Fe$_{3}$Si in I4/mmm
functional: DFT (r2SCAN)
intensity reflection coefficient at 450 nm: 55 %
intensity reflection coefficient at 550 nm: 64 %
intensity reflection coefficient at 633 nm: 66 %
intensity reflection coefficient at 650 nm: 66 %

(02-21)-oriented AgCu$_{3}$O$_{2}$ surface in R-3m, terminated by O over AgCu$_{3}$
functional: DFT (r2SCAN)
surface formation energy: 0.82 J m-2

hematophanite-type Pb$_{4}$Fe$_{3}$O$_{8}$Br
functional: r2SCAN+U
mass density: 8.25 g/cm^3

Ca$_{2}$PdPt$_{3}$Ge$_{4}$ in P-4m2
functional: DFT (r2SCAN)
mean Bader basin volume V$_{Bader}$ of Ca: 13.7 Å³
mean Bader basin volume V$_{Bader}$ of Pd: 19.9 Å³
mean Bader basin volume V$_{Bader}$ of Pt: 24.8 Å³
mean Bader basin volume V$_{Bader}$ of Ge: 16.5 Å³

CHN5O3 in Cc, -2.4% uniaxial strain along [001]
functional: rVV10
remark: doubtful
conduction-band effective mass: 8.57 m_0

PrAsTe in Pnma
functional: r2SCAN+rVV10
compression modulus: 67 GPa

Zn5Al7 in P-3m1
functional: DFT (r2SCAN)
average energy of a set of vacancies: 0.55 eV

Sc$_{5}$Si$_{2}$Sb in I4/mcm
functional: DFT (r2SCAN)
electronic density of states at the Fermi level N(E$_{F}$): 0.72 per eV per atom

Mg3Zn3Te5Se in Cm
functional: SCAN0
calculated band-gap energy: 2.83 eV

Fe2O(SO4)2·7H2O in P-1
functional: r2SCAN+U+rVV10
hole effective mass at 19° from the c axis: 7.7 m_0
m* of holes at 21° from the normal to (100): 9.6 m_0
effective hole mass at 10 degrees from the direction perpendicular to the a–c plane: 16 m_0

Hf$_{4}$Ni$_{3}$As$_{8}$ in P-4m2
functional: DFT (r2SCAN)
volume-normalized absorption cross section of a small nanosphere in water (400–700 nm): 14 μm²/μm³
volume-normalized absorption cross section of a small nanosphere in water (700–1350 nm): 4.2 μm²/μm³

(010)-oriented NbW surface in Cmmm, 6.8 Å film
functional: DFT-PBEsol
calculated band-gap energy: 0.00 eV